DFT results

Task: estimate the r2SCAN+rVV10 result for AlIrS3 [Pna21].
Answer: cell volume (20 atoms) 323.0 Å³